Computed values

compound & symmetry & case & functional & binding energy for single-B insertion [eV] & ΔV_rel(B_i) [Å3] & change in total cell magnetisation on addition of one boron atom [μB] \\
\hline
Ni4GeSi3 & P2_1/m, no. 11 & boron in an interstitial position & r2SCAN & -1.95 & 5.8 & 0.00 \\